Computed values

With r2SCAN+rVV10, we obtain for C₁₄H₈Mn₂N₁₂W (#2) a ΔE_hull of 292 meV per atom, a cohesive energy (E_coh) of 5.35 eV atom⁻¹, a mass density of 2.22 g/cm3 and an energy of formation including the spin-orbit interaction of 0.049 eV atom⁻¹.